Simulation summary

r²SCAN gives CrB-type titanium monoboride a plasma frequency of 4.73 eV, a rms Fermi velocity of 4.42 ×10⁵ m/s, a resistivity times mean free path of 9.96 ×10⁻¹⁶ Ω m², a lowest plasma frequency of 3.40 eV, a highest plasma frequency of 6.37 eV and a resistivity times mean free path along best axis of 5.48 ×10⁻¹⁶ Ω m².